Q: What does r2SCAN+rVV10 give for LiSn₃I₈ (R3̄m)?
A: The ε_2^inter(0.5 eV) is 1.2, the ε_2^inter(0.75 eV) is 0.03, the ε_2^inter(1 eV) is 0.16, the ε_2^inter(1.25 eV) is 0.99, the ε_2^inter(1.5 eV) is 1.4 and the ε_2^inter(2 eV) is 0.95.

Q: What does r²SCAN give for Mg₄In₂N (I4₁/amd)?
A: The modulus of rigidity is 50 GPa and the Young's modulus (Y) is 119 GPa.

Task: estimate the evGW@r2SCAN result for B4P3N (Imm2) (+1% biaxial strain in the (010) plane).
Answer: theoretical E_g 1.14 eV

Task: estimate the r2SCAN with HSE06 band edges result for interstitial Si (Siᵢ) in pseudowollastonite (CaSiO₃) (C2/c) (at the defect's most favorable μ limit) (remark: further charges may be stable).
Answer: defect formation energy with E_F halfway between the VBM and CBM 2.23 eV